Simulation summary

We ran r²SCAN on the AlGaSb₂(110)–Hf₂Ga₃ interface and found that its interface energy is 1.02 J/m².

We ran r²SCAN on the GaN(101̄0)–VSb₂ interface and found that its interface energy is 1.18 J/m².

When the Cd₂SeTe(001)–Na interface is calculated with r²SCAN, the interface energy is -2.76 J/m².

We ran r²SCAN on the BeTe(001)–GdSi interface and found that its interface energy is -0.0318 J/m².